DFT results

Formula & Space group & Case & Method & Remark & Work function [eV] \\
\hline
Ag1 Bi1 Sn1 & #166 & (11-20) facet, 9.0 Å thick layer & HSE06 hybrid DFT & - & 4.5 \\
In2 Ni3 & #194 & (10-11) facet, 8.5 Å thick layer & vdW-DF3-opt1 & - & 4.6 \\
Co2 Pt3 & #139 & (105) facet & r2SCAN meta-GGA & - & 5.2 \\
Bi3 O7 Rh1 & #20 & (001) facet, outermost layer Bi$_2$O$_3$, subsurface 2 O & r2SCAN meta-GGA & - & 4.7 \\
Al2 Ir1 Rh1 & #123 & (102) facet & r2SCAN meta-GGA & - & 5.0 \\
Fe3 Si1 Zr2 & #194 & (10-10) facet, outermost layer Zr$_2$Fe, subsurface 2 Fe & r2SCAN meta-GGA & - & 3.9 \\
Mg6Pt2Ag & P-3m1 & (10-10) surface, 8.0 Å film & HSE12 & - & 3.8 \\
As5Te4 & P-3m1 & (0001) surface & r2SCAN+rVV10 & - & 4.2 \\
Bi1 Ni1 Te1 & #156 & (11-20) facet, 12.0 Å thick layer & HSE06 hybrid DFT & - & 4.7 \\
Zr4Sb2AsP & P-3m1 & (11-20) surface, 7.7 Å film & vdW-DF-C09 & - & 3.9 \\
Ge1 Mn2 & #194 & (0001) facet, outermost layer MnGe, subsurface Mn & r2SCAN meta-GGA & - & 4.3 \\
Ag3 Ba1 Sb2 & #12 & (110) facet, 13.2 Å thick layer & HISS & - & 3.6 \\
Ag1 O1 & #13 & (110) facet & r2SCAN meta-GGA & - & 4.9 \\
Pt5Au4 & I4/mmm & (301) surface & r2SCAN meta-GGA & - & 5.6 \\
N4 Nb1 Ti1 Zr2 & #99 & (110) facet, 11.1 Å thick layer & rev-vdW-DF2 & - & 3.0 \\
Mn2Ga2Si & P-3m1 & (0001) surface, 10.0 Å film & HSE06 hybrid DFT & doubtful & 4.9 \\
Co1 P1 Zr4 & #124 & (100) facet, outermost layer a half layer of P, subsurface Zr & r2SCAN meta-GGA & - & 3.9 \\
PrCuCd & P-62m & (10-10) surface, ending in Cd over Cu & r2SCAN meta-GGA & - & 3.8 \\
Te1 Ti5 & #65 & (100) facet, 8.1 Å thick layer & r2SCAN+SOC & - & 3.9 \\
Al4 Nb2 Y1 & #139 & (100) facet, outermost layer 2 Al, subsurface YNb$_2$ & r2SCAN meta-GGA & - & 4.4 \\
Co6 Ge6 Hf1 & #191 & (0001) facet, outermost layer Ge, subsurface 3 Co & r2SCAN meta-GGA & - & 5.0 \\
Ni1 Sc1 & #62 & (210) facet, ISPIN = 1 & r2SCAN meta-GGA & - & 3.6 \\
Sb2 Ta1 & #12 & (20-1) facet, outermost layer Sb, subsurface Sb and Ta & r2SCAN meta-GGA & - & 4.8 \\
Ag2 Li1 Mg2 & #139 & (110) facet & r2SCAN meta-GGA & - & 3.8 \\
MoPt & Pmma & (101) surface, ending in Mo over Pt & r2SCAN meta-GGA & - & 4.4 \\
Au4 Mn1 & #87 & (101) facet, outermost layer Au, subsurface Au, Au and Au & r2SCAN meta-GGA & - & 4.8 \\
Nb2Fe & I4/mmm & (110) surface & GGA-PBEsol & - & 4.3 \\
Ge1 Nb6 Sb1 & #200 & (211) facet & r2SCAN meta-GGA & - & 3.8 \\
Bi1 Ge1 Te3 & #11 & two-dimensional (2D) nanosheet, 1 monolayer & r2SCAN+rVV10 & - & 5.1 \\
Hf1 Mn1 Si1 & #62 & (001) facet, outermost layer Hf, subsurface Si & r2SCAN meta-GGA & - & 3.8 \\
L12 ScGa3 & Pm-3m & (211) surface & r2SCAN meta-GGA & - & 4.0 \\
Ba1 Mg2 Pt2 & #139 & (001) facet, outermost layer a half layer of Ba, subsurface Pt & r2SCAN meta-GGA & - & 2.0 \\